Computed values

- (010) BaLaAlO4 surface in P212121, No. 19, a half-occupied layer of La2O2 termination above BaO, pattern: 1 of 2 that end so, from the bulk band edges: r2SCAN meta-GGA surface ionization energy 4.32 eV
- SrHfSi3O9 in P-6c2, No. 188, H in an interstitial position: HSE06 hybrid DFT transition level above valence band (+1/-1) 4.32 eV, transition level below conduction band (+1/-1) 2.23 eV
- La2CuGa in P4/mmm, No. 123: r2SCAN meta-GGA states at the Fermi level 0.79 per eV per atom
- Rh5Zn4Ga in P4/mmm, No. 123: r2SCAN meta-GGA elastic constant (C11) 287 GPa, elastic constant (C12) 158 GPa, elastic constant (C13) 157 GPa, elastic constant (C33) 283 GPa, elastic constant (C44) 112 GPa, elastic constant (C66) 112 GPa
- PbNd3Sn3TaO14 in P3121, temperature: 300: r2SCAN meta-GGA lattice thermal conductivity in its best direction at 300 K by the Boltzmann equation in r2SCAN 1.50 W/(m K), mean lattice thermal conductivity with one isotope of each element at 300 K by the Boltzmann equation in r2SCAN 1.52 W/(m K), share of the heat-carrying phonons' scattering that is by four-phonon collisions at 300 K by the Boltzmann equation in r2SCAN 17.0 %, free path beyond which half of the heat is carried at 300 K by the Boltzmann equation in r2SCAN 7.1 nm, lattice thermal conductivity along a at 300 K by the Boltzmann equation in r2SCAN 1.50 W/(m K), lattice thermal conductivity along b at 300 K by the Boltzmann equation in r2SCAN 1.50 W/(m K)
- CaLaZn2Si2 in P-3m1, No. 164: r2SCAN meta-GGA volume 21.9 Å³/atom
- ZrSnSe2Te2 in P3m1: DFT-LDA volume 26.7 Å³/atom
- RaNiF4 in Cmc21, No. 36: r2SCAN+U field gradient Vzz (Ra) 16.6 ×10²¹ V/m², field gradient's asymmetry (Ra) 0.05, field gradient Vzz (Ni) 5.67 ×10²¹ V/m², field gradient's asymmetry (Ni) 0.08, quadrupole coupling size (Ni) 22.2 MHz, highest NQR line (Ni) 11.1 MHz
- NiRhAl2 in Fm-3m, No. 225: GAM bulk modulus 167 GPa
- VW4Si10 in I4/mmm, No. 139: r2SCAN meta-GGA magnetic moment 0.00 μB/atom
- B2 YRh in Pm-3m: r2SCAN meta-GGA bulk modulus 117 GPa
- Pr(SO4)Cl in P21/c: r2SCAN shifted to the HSE06 gap refractive index at long wavelengths 1.77, electronic permittivity 3.15, refractive index at 589 nm 1.80, birefringence at long wavelengths 0.031, birefringence at 589 nm 0.033, Abbe number 53
- ZnGaVO4 in C2/m: r2SCAN+U electron density of states mass 3.8 m_e, effective density of conduction states at 300 K 1.9e+20 per cm³, distance to the next conduction band of its spin 0.71 eV, hole mass 11 m_e, hole density of states mass 16 m_e, effective density of valence states at 300 K 1.6e+21 per cm³
- Rb3LiCu2F9 in P-3m1, No. 164: r2SCAN meta-GGA calculated band gap 0.59 eV
- Si7C in Amm2, No. 38: r2SCAN meta-GGA lowest optical phonon at the zone centre (negative if imaginary) 105.1 cm⁻¹
- Sc2Hf3B2C4 in P63/mmc: r2SCAN meta-GGA density 8.80 g/cm³, energy above competing phases 40 meV/atom, cohesive energy 7.28 eV/atom, states at Fermi level 0.23 per eV per atom